First-principles data

Formula	Symmetry	Theory	Result
ZrCuAu2Zn2	#164	DFT-r2SCAN	electric field gradient Vzz at Zr -5.56 ×10²¹ V/m²; ηQ(Zr) 0.00; magnitude of CQ(Zr) 23.7 MHz; highest-frequency Zr NQR line 7.10 MHz; electric field gradient Vzz at Cu -0.93 ×10²¹ V/m²; ηQ(Cu) 0.00
LaPd4Au	F-43m	DFT-r2SCAN	electric field gradient Vzz at La 0.00 ×10²¹ V/m²; electric field gradient Vzz at Pd -4.80 ×10²¹ V/m²; ηQ(Pd) 0.00; magnitude of CQ(Pd) 76.5 MHz; highest-frequency Pd NQR line 23.0 MHz; electric field gradient Vzz at Au 0.00 ×10²¹ V/m²
Ra3AlO5	#140	DFT-r2SCAN	electric field gradient Vzz at Al -1.15 ×10²¹ V/m²; ηQ(Al) 0.00; magnitude of CQ(Al) 4.06 MHz; highest-frequency Al NQR line 1.22 MHz
SrNiUSe3	Cmcm	DFT-r2SCAN	electric field gradient Vzz at Sr 2.83 ×10²¹ V/m²; ηQ(Sr) 0.52; magnitude of CQ(Sr) 20.9 MHz; highest-frequency Sr NQR line 3.40 MHz; electric field gradient Vzz at Ni -1.98 ×10²¹ V/m²; ηQ(Ni) 0.03
NiGeS3	#38	r2SCAN+rVV10	electric field gradient Vzz at Ni -15.1 ×10²¹ V/m²; ηQ(Ni) 0.02; magnitude of CQ(Ni) 59.0 MHz; highest-frequency Ni NQR line 29.5 MHz; electric field gradient Vzz at Ge -1.45 ×10²¹ V/m²; ηQ(Ge) 0.61
Ba2Ca3Pt4	#14	DFT-r2SCAN	electric field gradient Vzz at Ba -4.15 ×10²¹ V/m²; ηQ(Ba) 0.37; magnitude of CQ(Ba) 23.7 MHz; highest-frequency Ba NQR line 12.1 MHz
Zr5Sn3Sb	P63/mcm	DFT-r2SCAN	electric field gradient Vzz at Sn 7.45 ×10²¹ V/m²; ηQ(Sn) 0.85; electric field gradient Vzz at Sb 24.4 ×10²¹ V/m²; ηQ(Sb) 0.00; magnitude of CQ(Sb) 320 MHz; highest-frequency Sb NQR line 96.0 MHz
Mg2Ni3O8	#186	r2SCAN+U	electric field gradient Vzz at Ni 7.12 ×10²¹ V/m²; ηQ(Ni) 0.22; magnitude of CQ(Ni) 27.9 MHz; highest-frequency Ni NQR line 14.1 MHz
C18H15BrO3	#4	r2SCAN+rVV10	electric field gradient Vzz at Br 75.7 ×10²¹ V/m²; ηQ(Br) 0.12; magnitude of CQ(Br) 565 MHz; highest-frequency Br NQR line 283 MHz
PbPtI6	#12	r2SCAN+rVV10	electric field gradient Vzz at Pb -8.46 ×10²¹ V/m²; ηQ(Pb) 0.15
NbWNi6	#25	DFT-r2SCAN	electric field gradient Vzz at Nb 3.93 ×10²¹ V/m²; ηQ(Nb) 0.31; magnitude of CQ(Nb) 30.4 MHz; highest-frequency Nb NQR line 5.02 MHz; electric field gradient Vzz at W 7.90 ×10²¹ V/m²; ηQ(W) 0.76
KYbPS4	#62	r2SCAN+rVV10	electric field gradient Vzz at K 1.46 ×10²¹ V/m²; ηQ(K) 0.18; magnitude of CQ(K) 2.13 MHz; highest-frequency K NQR line 1.07 MHz; electric field gradient Vzz at P 0.44 ×10²¹ V/m²; ηQ(P) 0.78
Ba2RuCuN	#123	r2SCAN+rVV10	electric field gradient Vzz at N -5.71 ×10²¹ V/m²; ηQ(N) 0.00; magnitude of CQ(N) 2.82 MHz; highest-frequency N NQR line 2.12 MHz
LaPd2Au10	#69	DFT-r2SCAN	electric field gradient Vzz at La -2.72 ×10²¹ V/m²; ηQ(La) 0.56; magnitude of CQ(La) 13.5 MHz; highest-frequency La NQR line 2.80 MHz; electric field gradient Vzz at Pd 6.44 ×10²¹ V/m²; ηQ(Pd) 0.89
NbMn4Ni15	P4/mmm	DFT-r2SCAN	electric field gradient Vzz at Nb 0.23 ×10²¹ V/m²; ηQ(Nb) 0.00; magnitude of CQ(Nb) 1.79 MHz; highest-frequency Nb NQR line 0.298 MHz
Sc5Hf	Amm2	DFT-r2SCAN	electric field gradient Vzz at Hf -10.9 ×10²¹ V/m²; ηQ(Hf) 0.48; magnitude of CQ(Hf) 885 MHz; highest-frequency Hf NQR line 185 MHz
V8Ga	#69	DFT-r2SCAN	electric field gradient Vzz at Ga -0.54 ×10²¹ V/m²; ηQ(Ga) 0.59; magnitude of CQ(Ga) 2.22 MHz; highest-frequency Ga NQR line 1.17 MHz
LaMgPtAl	#38	DFT-r2SCAN	electric field gradient Vzz at Mg 1.20 ×10²¹ V/m²; ηQ(Mg) 0.70; magnitude of CQ(Mg) 5.78 MHz; highest-frequency Mg NQR line 1.61 MHz; electric field gradient Vzz at Al 1.34 ×10²¹ V/m²; ηQ(Al) 0.44
C6H18N2O6S2Zn	#15	r2SCAN+rVV10	electric field gradient Vzz at N 2.62 ×10²¹ V/m²; ηQ(N) 0.21; magnitude of CQ(N) 1.29 MHz; highest-frequency N NQR line 1.04 MHz; electric field gradient Vzz at Zn -2.67 ×10²¹ V/m²; ηQ(Zn) 0.04
CaRu(PO4)2	#12	DFT-r2SCAN	electric field gradient Vzz at Ca -4.06 ×10²¹ V/m²; ηQ(Ca) 0.77; magnitude of CQ(Ca) 4.00 MHz; highest-frequency Ca NQR line 0.803 MHz; electric field gradient Vzz at Ru -17.1 ×10²¹ V/m²; ηQ(Ru) 0.78
GdYCu2O2S2	#99	DFT-r2SCAN	electric field gradient Vzz at Gd 11.1 ×10²¹ V/m²; ηQ(Gd) 0.00; magnitude of CQ(Gd) 340 MHz; highest-frequency Gd NQR line 170 MHz; electric field gradient Vzz at Y 7.17 ×10²¹ V/m²; ηQ(Y) 0.00
Ca2CuAl3	P63/mmc	DFT-r2SCAN	electric field gradient Vzz at Ca 0.63 ×10²¹ V/m²; ηQ(Ca) 0.00; magnitude of CQ(Ca) 0.623 MHz; highest-frequency Ca NQR line 0.134 MHz; electric field gradient Vzz at Cu 1.08 ×10²¹ V/m²; ηQ(Cu) 0.00
CsMgRuCl6	P312	r2SCAN+rVV10	electric field gradient Vzz at Cs -8.91 ×10²¹ V/m²; ηQ(Cs) 0.01; magnitude of CQ(Cs) 0.739 MHz; highest-frequency Cs NQR line 0.158 MHz; electric field gradient Vzz at Mg 0.23 ×10²¹ V/m²; ηQ(Mg) 0.49
C14H20CoN18S2	P-1	r2SCAN+rVV10	electric field gradient Vzz at Co -14.2 ×10²¹ V/m²; ηQ(Co) 0.61; magnitude of CQ(Co) 144 MHz; highest-frequency Co NQR line 29.7 MHz; electric field gradient Vzz at S 20.4 ×10²¹ V/m²; ηQ(S) 0.11
AcScUO6	P-31c	DFT-r2SCAN	electric field gradient Vzz at U 33.4 ×10²¹ V/m²; ηQ(U) 0.00; electric field gradient Vzz at O 0.97 ×10²¹ V/m²; ηQ(O) 0.45; magnitude of CQ(O) 0.600 MHz; highest-frequency O NQR line 0.173 MHz
Tl2Cr2VSe6	#12	DFT-r2SCAN	electric field gradient Vzz at V -6.84 ×10²¹ V/m²; ηQ(V) 0.14; magnitude of CQ(V) 8.60 MHz; highest-frequency V NQR line 1.84 MHz
ordered YbGe0.75Si0.25	#25	DFT-r2SCAN	electric field gradient Vzz at Si -3.79 ×10²¹ V/m²; ηQ(Si) 0.70
Y2Ni2Cu	#71	DFT-r2SCAN	electric field gradient Vzz at Y 4.89 ×10²¹ V/m²; ηQ(Y) 0.61; electric field gradient Vzz at Ni 5.69 ×10²¹ V/m²; ηQ(Ni) 0.30; magnitude of CQ(Ni) 22.3 MHz; highest-frequency Ni NQR line 11.3 MHz
Mg4Ga	#74	DFT-r2SCAN	electric field gradient Vzz at Ga 2.01 ×10²¹ V/m²; ηQ(Ga) 0.23; magnitude of CQ(Ga) 8.29 MHz; highest-frequency Ga NQR line 4.18 MHz
CsSrVS4	#11	r2SCAN+rVV10	electric field gradient Vzz at Cs 4.58 ×10²¹ V/m²; ηQ(Cs) 0.17; magnitude of CQ(Cs) 0.379 MHz; highest-frequency Cs NQR line 0.081 MHz; electric field gradient Vzz at Sr 4.26 ×10²¹ V/m²; ηQ(Sr) 0.76
Cr4MnRh15	#123	DFT-r2SCAN	electric field gradient Vzz at Mn -0.04 ×10²¹ V/m²; ηQ(Mn) 0.00; magnitude of CQ(Mn) 0.327 MHz; highest-frequency Mn NQR line 0.098 MHz
Ni(NH3)2C2O4	#15	r2SCAN+U+rVV10	electric field gradient Vzz at N -5.47 ×10²¹ V/m²; ηQ(N) 0.08; magnitude of CQ(N) 2.70 MHz; highest-frequency N NQR line 2.08 MHz